| Formula | Symmetry | Functional | Result |
|---|---|---|---|
| BiSbSeTe₂ | R3m, #160 | r²SCAN+D3(BJ) | unit cell volume (hexagonal axes) 953.0 Å³; number of formula units Z 6; volume per atom 31.77 Å³ |
| Y₄AlP₅ | I4/m, #87 | r2SCAN | volume of the conventional unit cell (20 atoms) 435.3 Å³; volume per atom 21.77 Å³ |